Computed values

Compound; Symmetry; Functional; Hole polaron level above the VBM [eV]; STH binding energy [eV]
lithium calcium germanate; I-42m; r²SCAN; 2.09; 0.672
α-lithium nitridoborate; -; r²SCAN; 1.15; 0.27
Sr3B6O11F2; P21; r²SCAN; 2.71; 1.102
SrMo2O5(SeO3)2; P-1; r²SCAN+rVV10; 1.32; 0.486
Be4TeO7; F-43m; r²SCAN; 1.93; 0.66
titanium tin oxide (Ti3SnO7); P21/m; r²SCAN; 1.56; 0.699
Pb2O(SO4); C2/m; r²SCAN; 1.67; 0.57
Li2Ca4Si4O13; P-1; r²SCAN; 2.70; 1.278